First-principles data

| Formula | Symmetry | Case | Method | Remark | Result |
|---|---|---|---|---|---|
| AgCu<sub>2</sub>GaTe<sub>4</sub> | No. 121 | - | r2SCAN+rVV10 | - | E<sub>hull</sub> 36 meV atom⁻¹; E<sub>coh</sub> 3.22 eV atom⁻¹; Fermi-level density of states 0.61 per eV per atom; γ<sub>band</sub> 11.60 mJ/(mol K²); crystallographic density D<sub>x</sub> 6.25 g/cm^3; SOC-corrected formation energy -0.157 eV atom⁻¹ |
| RuPtGa<sub>2</sub> | No. 123 | - | r²SCAN | - | E<sub>hull</sub> 29 meV atom⁻¹; E<sub>coh</sub> 4.93 eV atom⁻¹; Fermi-level density of states 0.25 per eV per atom; γ<sub>band</sub> 2.36 mJ/(mol K²); crystallographic density D<sub>x</sub> 12.91 g/cm^3; SOC-corrected formation energy -0.503 eV atom⁻¹ |
| Li<sub>2</sub>Ag<sub>2</sub>TiS<sub>4</sub> | No. 121 | - | r²SCAN | - | constant-volume heat capacity at 50 K 56.7 J/(mol K); constant-volume heat capacity at 100 K 115.2 J/(mol K); constant-volume heat capacity at 200 K 179.1 J/(mol K); constant-volume heat capacity at 298 K 201.6 J/(mol K); constant-volume heat capacity at 600 K 217.8 J/(mol K); constant-volume heat capacity at 1000 K 222.3 J/(mol K) |
| VHf<sub>3</sub>NbC<sub>5</sub> | No. 44 | (010) surface, 4.5 Å film | PBEsol+DMFT | - | γ<sub>el</sub> 13.94 mJ/(mol K²) |
| Co2NiSi6 | P-3m1 | - | PBEsol+DMFT | - | γ<sub>el</sub> 5.103 mJ/(mol K²) |
| amorphous In50Sn29Al21 oxide | - | - | r2SCAN+rVV10 | a learned potential made the glass | vibrational entropy at 300 K 2.36 k_B per atom; zero-point energy (ZPE) 69.1 meV atom⁻¹ |
| NiAs-type ScTe | - | element: Te | PBEsol, harmonic | - | ratio of upper to lower edge frequency of the lowest phonon band gap (PBEsol, 1 if no gap) 1.12; phonon zero-point energy (ZPE) with the PBEsol functional 27.3 meV atom⁻¹; harmonic lattice entropy at 298 K from PBEsol phonons 73.4 J/(mol K); Te-projected mean phonon frequency from PBEsol 114 cm-1; PBEsol ⟨F⟩ of Te 116 N/m; Te RMS thermal displacement per Cartesian direction at 0 K from PBEsol 0.0375 Å |
| AsSBr | No. 14 | - | r2SCAN+rVV10 | - | lattice vibrational entropy at 50 K 19.5 J/(mol K); lattice vibrational entropy at 100 K 45.9 J/(mol K); lattice vibrational entropy at 200 K 85.5 J/(mol K); lattice vibrational entropy at 298 K 112.2 J/(mol K); lattice vibrational entropy at 600 K 162.6 J/(mol K); lattice vibrational entropy at 1000 K 200.1 J/(mol K) |
| Pd<sub>2</sub>Cu<sub>3</sub>Ag<sub>2</sub> | No. 12 | - | r²SCAN | - | E<sub>hull</sub> 53 meV atom⁻¹; E<sub>coh</sub> 3.70 eV atom⁻¹; Fermi-level density of states 0.28 per eV per atom; γ<sub>band</sub> 4.62 mJ/(mol K²); crystallographic density D<sub>x</sub> 10.39 g/cm^3 |
| NbCoNiB<sub>2</sub> | No. 119 | - | r²SCAN | - | E<sub>hull</sub> 18 meV atom⁻¹; E<sub>coh</sub> 6.16 eV atom⁻¹; Fermi-level density of states 0.41 per eV per atom; γ<sub>band</sub> 4.85 mJ/(mol K²); crystallographic density D<sub>x</sub> 8.05 g/cm^3 |
| ScPd<sub>7</sub>Ge<sub>2</sub> | No. 139 | - | r²SCAN | - | E<sub>hull</sub> 32 meV atom⁻¹; E<sub>coh</sub> 4.70 eV atom⁻¹; Fermi-level density of states 0.30 per eV per atom; γ<sub>band</sub> 7.0 mJ/(mol K²); crystallographic density D<sub>x</sub> 9.64 g/cm^3 |
| Ba<sub>2</sub>Pd<sub>3</sub>PtSn<sub>4</sub> | No. 115 | - | r²SCAN | - | E<sub>hull</sub> 20 meV atom⁻¹; E<sub>coh</sub> 4.28 eV atom⁻¹; Fermi-level density of states 0.52 per eV per atom; γ<sub>band</sub> 12.3 mJ/(mol K²); crystallographic density D<sub>x</sub> 8.57 g/cm^3; SOC-corrected formation energy -0.759 eV atom⁻¹ |